Simulation summary

2H-SnS2 (P-3m1), atomically thin sheet, thickness of 2 layers / r2SCAN+rVV10 / cleavage energy 0.28 J/m²
TiSnSSe3 (Cm), atomically thin sheet, 1-layer / rVV10 / cleavage energy 0.37 J/m²
SnGeSb4Te8 (Pm), atomically thin sheet, thickness of 2 layers / rVV10 / cleavage energy 0.48 J/m²
In2TeSe (P63mc), atomically thin sheet, 1-layer / vdW-DF2 / cleavage energy 0.22 J/m²
Sn2S3Te (C2/m), atomically thin sheet, 1-layer / r2SCAN+D3(BJ) / cleavage energy 0.28 J/m²
LiSO3F (C2/m), sheet, 1 layer / rVV10 / cleavage energy 0.25 J/m²
In4S2Se3Te (Pm), sheet, 1 layer / r2SCAN+D4 / cleavage energy 0.22 J/m²
RhSbSe4 (C2/m), atomically thin sheet, thickness of 2 layers / HSE06+D3 / cleavage energy 0.28 J/m²
TiSn4S9Se (Cm), atomically thin sheet, 1-layer / PET-OMat-S+D3(BJ) (machine-learned potential) / cleavage energy 0.33 J/m²
MgBi2Te4 (R-3m), atomically thin sheet, thickness of 2 layers / PET-OMat-S+D3(BJ) (machine-learned potential) / cleavage energy 0.42 J/m²
SnTeS4 (Pmn21), atomically thin sheet, thickness of 3 layers / rVV10 / cleavage energy 0.38 J/m²
Sc3CF3 (R-3), atomically thin sheet, thickness of 2 layers / rVV10 / cleavage energy 0.45 J/m²